First-principles data

Formula	Symmetry	Functional	Remark	Result	experimental value
monoclinic FeWP	P2_1/m	DFT (r2SCAN)	-	5d-projected local density of states at the Fermi level per eV per tungsten atom 0.95; 3d-projected local density of states at the Fermi level per eV per iron atom 0.79; 3p-projected local density of states at the Fermi level per eV per phosphorus atom 0.062	-
a-Te0.68Ge0.25Si0.07	-	hybrid DFT (HSE06)	a learned potential made the glass	calculated band gap excluding tail states 1.329 eV	-
AlSb3	P3m1	r2SCAN+rVV10	-	E_f -0.01 eV per atom	-
hexagonal Al3NiY3Ge2	P-62m	DFT (r2SCAN)	-	principal component of the electric field gradient at the aluminum site -1.72 ×10²¹ V/m²; electric field gradient asymmetry η at the aluminum nucleus 0.26; magnitude of e²qQ/h at the Al site 6.11 MHz; highest Al NQR frequency 1.81 MHz; principal component of the electric field gradient at the germanium site -10.5 ×10²¹ V/m²; electric field gradient asymmetry η at the germanium nucleus 0.00	-
tetragonal Ba4Cl3FAt4	I-42m	PET-MAD-S 1.6+D3(BJ) (machine-learned potential)	-	bulk modulus K 23 GPa	-
hexagonal Zr4AlC2Bi	P-6m2	DFT (r2SCAN)	-	small-sphere absorption in water over the 400–700 nm range 17 μm²/μm³; small-sphere absorption in water over the 700–1350 nm range 5.8 μm²/μm³	-
cubic silicon diphosphide	-	DFT (r2SCAN)	-	phonon energy at which the cumulative resistivity at 77 K reaches 50% of its total 22 meV	-
LaAu7Ga5	Imm2	DFT (r2SCAN)	-	plasma frequency 3.91 eV; rms electron group velocity at E_F 6.68 ×10⁵ m/s; ρλ 22.9 ×10⁻¹⁶ Ω m²; minimum unscreened plasma frequency 3.17 eV; ω_p,max 5.02 eV; electrical resistivity times electron mean free path (ρ·λ) for transport along the best axis 15.0 ×10⁻¹⁶ Ω m²	-
orthorhombic U2PaO8	Pmma	DFT (r2SCAN)	-	magnetic moment per atom 0.00 μ_B/atom	-
C7H15B10N	P-1	r2SCAN+rVV10	-	effective electron mass at 15° to the c direction 2.8 m0; electron effective mass at 23° from [1−10] 5.2 m0; electron effective mass at 13° from [110] 15 m0	-
Er2S3	P21/m	DFT (r2SCAN)	4f levels left out	E above hull 17 meV per atom; mass density 6.38 g/cc	Er2S3 (monoclinic, P21/m): density = 6.07 g/cm³ (298 K)
monoclinic CrTeSe	P2_1/m	r2SCAN+rVV10	-	magnetic polarization J 0.42 T; spin polarisation at the Fermi level 32 %	-